DFT results

| crystal | space group | method | remark | magnetic moment per formula unit [μB] |
|---|---|---|---|---|
| monoclinic ReHgCl6 | C2 | r2SCAN+rVV10 | - | 0.00 |
| cubic MnTiBa2O6 | Fm-3m | WC | not the ground state | 3.0 |
| orthorhombic TaCuO2I2 | Cmcm | r2SCAN+rVV10 | - | 0.00 |
| tetragonal Ni3Li2P3 | P4/nmm | r2SCAN | - | 0.00 |
| orthorhombic CdMg2S3 | Fdd2 | r2SCAN | - | 0.00 |
| tetragonal BeZnS2 | I-42d | r2SCAN+rVV10 | - | 0.00 |
| tetragonal Fe2B | I4/mcm | PBE | - | 4.09 |
| monoclinic CaLiBr3 | P2_1/m | r2SCAN+rVV10 | - | 0.00 |
| rhombohedral SnInCo3S2 | R-3m | r2SCAN+rVV10 | - | 0.00 |
| trigonal CoCuRu | P3m1 | PBEsol | - | 0.00 |
| cubic Al3Np | Pm-3m | HSE06 | - | 0.00 |
| BaYScZrO6 | R3 | r2SCAN | - | 0.00 |